gallium aluminum phosphide (GaAlP₂) (space group P-4m2) was studied in GFN1-xTB (tight binding), where its volume of the conventional unit cell equals 175.7 Å³ and its number of formula units Z equals 2.